First-principles data

Formula  Space group  Theory  Result
trigonal NaMgNbO4  No. 143  r²SCAN  net magnetic moment 0.00 μB/formula unit
CuAu-type LiBi  -  r²SCAN  magnetic moment per formula unit 0.00 μB